With optB88-vdW, we obtain for B2 HfPd a volume of the unit cell (Z = 1) of 36.45 Å³.

Calculations on orthorhombic LaFe2AsN (Cmcm) with r2SCAN yield a volume of the unit cell of 309.2 Å³ and a number of atoms in the cell of 20.

With PBE, we obtain for cubic CsO4Cl a volume of the unit cell of 528.1 Å³ and a number of formula units Z of 4.

Calculations on orthorhombic HfNiSi3 (Cmmm) with r2SCAN+rVV10 yield a volume of the unit cell of 292.0 Å³, a number of formula units Z of 4 and a volume per atom of 14.60 Å³.